Nb$_{2}$Te$_{3}$ (C2/m), B interstitial (B$_{\mathrm{i}}$) by r2SCAN+rVV10 → binding energy of one added B atom -1.26 eV, volume that one added B atom takes up 47.4 Å³, change of the cell's net moment with one B atom added 0.00 μB
HfZr4C5 (I4/mmm), interstitial B by r2SCAN meta-GGA → binding energy of one added B atom -2.53 eV, volume that one added B atom takes up 7.9 Å³, change of the cell's net moment with one B atom added 0.00 μB